Simulation summary

HfSe<sub>2</sub> [P-3m1, trigonal]
functional: DD-r2SCANH with spin-orbit coupling
DD-r2SCANH minimum direct gap minus fundamental gap: 1.08 eV

TeSeO4 [Cc]
functional: DD-r2SCANH with spin-orbit coupling
DD-r2SCANH minimum direct gap minus fundamental gap: 0.16 eV

Mg<sub>2</sub>InPN<sub>4</sub> [Pmn2<sub>1</sub>, orthorhombic]
functional: DD-r2SCANH with spin-orbit coupling
DD-r2SCANH minimum direct gap minus fundamental gap: 0.03 eV

VSbO<sub>4</sub> [I4<sub>1</sub>/amd, tetragonal]
functional: DD-r2SCANH with spin-orbit coupling
DD-r2SCANH minimum direct gap minus fundamental gap: 0.00 eV

Pb<sub>3</sub>CdS<sub>4</sub> [C2/m, monoclinic]
functional: DD-r2SCANH with spin-orbit coupling
DD-r2SCANH minimum direct gap minus fundamental gap: 0.25 eV

Pb<sub>2</sub>BeSi<sub>2</sub>O<sub>7</sub> [P4<sub>2</sub>/mnm, tetragonal]
functional: DD-r2SCANH with spin-orbit coupling
DD-r2SCANH minimum direct gap minus fundamental gap: 0.00 eV

Cs<sub>4</sub>ZnSe<sub>3</sub> [P2<sub>1</sub>/m, monoclinic]
functional: DD-r2SCANH with spin-orbit coupling
DD-r2SCANH minimum direct gap minus fundamental gap: 0.00 eV

α-SrTa<sub>2</sub>O<sub>6</sub>
functional: DD-r2SCANH with spin-orbit coupling
DD-r2SCANH minimum direct gap minus fundamental gap: 0.00 eV

Ca<sub>3</sub>LaH<sub>9</sub> [Cm, monoclinic]
functional: DD-r2SCANH with spin-orbit coupling
DD-r2SCANH minimum direct gap minus fundamental gap: 0.58 eV

tetragonal PbTiO<sub>3</sub>
functional: DD-r2SCANH with spin-orbit coupling
DD-r2SCANH minimum direct gap minus fundamental gap: 0.80 eV

TeBr [C2/m, monoclinic]
functional: DD-r2SCANH with spin-orbit coupling
DD-r2SCANH minimum direct gap minus fundamental gap: 0.15 eV

LaYTi<sub>2</sub>O<sub>5</sub>S<sub>2</sub> [I4mm, tetragonal]
functional: DD-r2SCANH with spin-orbit coupling
DD-r2SCANH minimum direct gap minus fundamental gap: 0.00 eV